{"formula": "Bi2GeO5", "sg": "Cm", "xc": "r2SCAN meta-GGA", "single-crystal elastic constant C11 [GPa]": 91.6, "single-crystal elastic constant C12 [GPa]": 48.9, "single-crystal elastic constant C13 [GPa]": 39.0, "single-crystal elastic constant C22 [GPa]": 110, "single-crystal elastic constant C23 [GPa]": 35.8, "single-crystal elastic constant C33 [GPa]": 57.8}
{"formula": "TaNbFe2B2", "sg": "Amm2", "case": "Co substituting for Fe (next to 1 B, 4 Fe, 1 Nb and 4 Ta), substituted fraction x = 1/10", "xc": "PET-OMat-S (machine-learned potential)", "substitutional energy [eV]": 0.0}
{"formula": "InGa3N4", "sg": "Cm", "xc": "r2SCAN meta-GGA", "largest linear electro-optic coefficient [pm/V]": 0.97, "largest product of the cubed refractive index and the Pockels coefficient [pm/V]": 14.8, "maximum electro-optic figure of merit n³r/ε (ε along the field) [pm/V]": 1.29}
{"formula": "Cu5Zn4In", "sg": "P4/mmm", "xc": "DFT (PBEsol)", "B0 [GPa]": 125}
{"formula": "Fe5CoRh2", "sg": "P42/mmc", "xc": "r2SCAN meta-GGA", "remark": "doubtful: it includes the strain energy of another functional's geometry", "relative energy E_rel (reference: I4/mmm ordering) [meV per atom]": -10.38}
{"formula": "RbY3F10 (111) surface", "sg": "Fm-3m", "xc": "HSE06, as a correction to r²SCAN+rVV10", "E_vac − E_VBM (HSE06) [eV]": 9.92, "surface electron affinity (EA) from the HSE06 hybrid functional [eV]": 0.61}
{"formula": "Ni5Cu3Zn3", "sg": "P1", "xc": "r2SCAN meta-GGA", "DOS(EF) [per eV per atom]": 0.56}
{"formula": "C24H14O4", "sg": "P-1", "xc": "r²SCAN+rVV10", "E_f [eV/atom]": -0.1}
{"formula": "Li3TaS4", "sg": "P-43m", "xc": "r²SCAN+rVV10 shifted to the HSE06 gap", "E_onset (direct absorption, α = 10/μm) [eV]": 4.54, "α_direct at λ = 589 nm [per μm]": 0.00, "ideal solar cell efficiency for a 0.5 μm thick absorber with direct absorption only [%]": 0.0}
{"formula": "La2GeS", "sg": "R-3m", "xc": "r²SCAN+rVV10", "interband ε2 at 0.5 eV": 22, "interband ε2 at 0.75 eV": 18, "interband ε2 at 1 eV": 14, "interband ε2 at 1.25 eV": 13, "interband ε2 at 1.5 eV": 12, "interband ε2 at 2 eV": 7.8}
{"formula": "HfTiZn", "sg": "P4/mmm", "xc": "r2SCAN meta-GGA", "mean imaginary part of the interband dielectric function from 800 to 2500 nm": 25}
{"formula": "GaTe (gallium telluride)", "sg": "R3m", "observed": "GaTe (C2/m): formation enthalpy = -78.8 kJ/mol (298 K, calorimetry)", "xc": "r2SCAN meta-GGA", "E_f [eV/atom]": -0.4}
{"formula": "Na2AgAsS4", "sg": "I-4", "xc": "HSE06 hybrid DFT", "calculated lowest direct band-gap energy E_dir [eV]": 2.386}
{"formula": "rutile (titanium dioxide)", "case": "Mg interstitial defect", "xc": "DD-RSH-CAM", "remark": "further charges may be stable", "free-to-bound emission linewidth at room temperature (hole capture in charge state +1) [eV]": 0.71}
{"formula": "Ba8Mn8O21", "sg": "Pm", "xc": "r2SCAN meta-GGA", "B0 [GPa]": 107}
{"formula": "Ba3B6O11F2", "sg": "P21", "xc": "r2SCAN meta-GGA", "maximum longitudinal piezoelectric stress coefficient [C/m²]": 0.19, "effective d33 along the optimum direction [pC/N]": 2.1, "largest shear component of the piezoelectric strain tensor [pC/N]": 5.6, "magnitude of the piezoelectric charge constant under hydrostatic pressure [pC/N]": 0.5, "effective g33 along the optimum direction [mV m/N]": 26.5, "maximum thickness-mode electromechanical coupling coefficient k_t² [%]": 0.3}